Calculated properties

Mg₂Zr₂Pd₃ [R3m] was studied in r2SCAN meta-GGA, where its energy above the ground-state hull equals 78 meV/atom, its crystal binding energy relative to isolated atoms equals 4.42 eV/atom, its density of states at the Fermi energy equals 0.40 per eV per atom, its γ_band equals 6.65 mJ/(mol K²) and its mass per unit volume equals 6.88 g/cc.
Within r2SCAN meta-GGA, Sc₄AsTe₂Se [P2/m] is found to have an energy above the ground-state hull of 40 meV/atom, a crystal binding energy relative to isolated atoms of 4.80 eV/atom, a density of states at the Fermi energy of 0.49 per eV per atom, a γ_band of 9.20 mJ/(mol K²), a mass per unit volume of 5.34 g/cc and a formation energy per atom including spin-orbit coupling of -1.534 eV/atom.
Ti₄SnTe₈ [R3̄m] was studied in r2SCAN+rVV10, where its energy above the ground-state hull equals 64 meV/atom, its crystal binding energy relative to isolated atoms equals 4.02 eV/atom, its density of states at the Fermi energy equals 0.56 per eV per atom, its γ_band equals 17.2 mJ/(mol K²), its mass per unit volume equals 5.78 g/cc and its formation energy per atom including spin-orbit coupling equals -0.695 eV/atom.
Within r2SCAN meta-GGA, Y₃Sc₄Pt₄ [Immm] is found to have an energy above the ground-state hull of 82 meV/atom, a crystal binding energy relative to isolated atoms of 5.68 eV/atom, a density of states at the Fermi energy of 1.00 per eV per atom, a γ_band of 26.0 mJ/(mol K²), a mass per unit volume of 8.39 g/cc and a formation energy per atom including spin-orbit coupling of -1.029 eV/atom.
ScTi₃Rh₁₂ [P4/mmm] was studied in r2SCAN meta-GGA, where its energy above the ground-state hull equals 3 meV/atom, its crystal binding energy relative to isolated atoms equals 5.87 eV/atom, its density of states at the Fermi energy equals 0.95 per eV per atom, its γ_band equals 35.8 mJ/(mol K²) and its mass per unit volume equals 10.43 g/cc.
Within r2SCAN meta-GGA, Fe₅Rh [C2/m] is found to have an energy above the ground-state hull of 1 meV/atom, a crystal binding energy relative to isolated atoms of 4.90 eV/atom, a density of states at the Fermi energy of 0.44 per eV per atom, a γ_band of 6.18 mJ/(mol K²) and a mass per unit volume of 8.61 g/cc.
Within r2SCAN meta-GGA, γ′-Fe₃PtN is found to have an energy above the ground-state hull of 0.0 meV/atom, a crystal binding energy relative to isolated atoms of 5.11 eV/atom, a density of states at the Fermi energy of 0.66 per eV per atom, a γ_band of 7.80 mJ/(mol K²), a mass per unit volume of 10.99 g/cc and a formation energy per atom including spin-orbit coupling of -0.210 eV/atom.
Within r2SCAN meta-GGA, Sc₂TaRh₅B₂ [P4/mbm] is found to have an energy above the ground-state hull of 21 meV/atom, a crystal binding energy relative to isolated atoms of 6.41 eV/atom, a density of states at the Fermi energy of 0.31 per eV per atom, a γ_band of 7.3 mJ/(mol K²), a mass per unit volume of 9.78 g/cc and a formation energy per atom including spin-orbit coupling of -0.846 eV/atom.